Within r2SCAN meta-GGA, Ag8Au in I4/mmm is found to have an energy of formation of -0.03 eV per atom. C4MoZr3 in I4/mmm was studied in r²SCAN+SOC, where its energy of formation equals -0.76 eV per atom.